DFT results

crystal  symmetry  case  method  surface IP (HSE06, most stable facet) [eV]  surface HSE06 electron affinity [eV]
MoW₂TaHfLaS₁₀  P2₁/m, #11  (010)-oriented surface  HSE06, as a correction to r2SCAN+rVV10  2.75  1.62
yttrium bismuth selenide (YBiSe₃)  Pnma, #62  (001)-oriented surface  HSE06, as a correction to r2SCAN+rVV10  5.95  4.31